DFT results

Y4In3(BAs2O8)(AsO4)6 (I-42m) by B3LYP -> unit cell volume 1262 Å³, number of formula units Z 2